Simulation summary

According to HSE06+D3, rhombohedral CdS in R3m has a ΔH_f of -0.7 eV atom⁻¹. Measurements on CdS (ZnS type) find a formation enthalpy of -162 kJ/mol.
At the DFT-PBEsol level, cubic PtZrCa in F-43m shows a theoretical density of 7.56 g/cm^3 and a N(E_F) of 1.05 per eV per atom.
At the DFT (LDA) level, cubic Au5Nb3 in Im-3m shows a DOS near E_F (about ±0.4 eV) of 1.175 states/eV per atom.
According to DFT-HSE06, cubic ordered RbK0.5Na1.5As in Pn-3m has a calculated energy gap of 1.0 eV.
According to r²SCAN+rVV10, CdGeP2S6 in Pc has a magnetization M of 0.0 μB/atom.
At the DFT-r2SCAN level, Pt2Sn3Bi3 in R-3 shows a theoretical density of 10.18 g/cm^3, an energy above the convex hull of competing phases of 65 meV atom⁻¹, a cohesive energy of the solid of 3.75 eV atom⁻¹ and a N(E_F) of 0.48 per eV per atom.
According to GFN1-xTB (tight binding), InAlPAs in P3m1 (+2.4% biaxial strain in the (0001) plane, other dimensions held) has a strain energy of 12.11 meV atom⁻¹ and a mean in-plane stress σ_∥ (positive = tensile) of 3.241 GPa.
According to DFT-HSE06, Na2MgSiS4 in C2 has a calculated minimum vertical gap between the valence and conduction bands of 4.61 eV.
At the DFT-r2SCAN level, Li3SbS4 in P-42m shows a magnetization M of 0.0 μB/atom.
At the DFT-r2SCAN level, tetragonal Ir15Zr2U3 in P4/mmm shows a theoretical density of 19.67 g/cm^3, a cohesive energy of the solid of 7.48 eV atom⁻¹ and a N(E_F) of 0.50 per eV per atom.
According to r²SCAN+D4, triclinic NbO2Cl2 in P-1 has an average volume per atom of 19 Å³/atom.
At the DFT-HSE06 level, hexagonal SrLiAs in P63/mmc shows a calculated minimum vertical gap between the valence and conduction bands of 1.95 eV.
According to WC, a neutral interstitial hydrogen atom in rock-salt YAs in Fm-3m (32-atom cell, Y-rich) (remark: doubtful: it includes the strain energy of another functional's geometry) has an energy of formation of 0.7 eV.
According to G₀W₀@HSE06, MnPdF4 in Cmmm (start: HSE06) has a bandgap from single-shot GW on top of HSE06 of 4.04 eV, a spin-conserving E_g^dir (G0W0/HSE06) of 4.14 eV, a spin splitting of the conduction band edge (HSE06+G0W0) of 1.60 eV and a splitting between majority- and minority-spin valence band edges in HSE06-based G0W0 of 1.16 eV.
According to DFT-r2SCAN, W2IrB6 in Cmcm has a compression modulus of 322 GPa.
According to DFT-r2SCAN, trigonal ZrSiC2 in P3m1 (+2.4% uniaxial strain along [11-20]) (remark: doubtful) has an electron band mass of 0.30 m_0.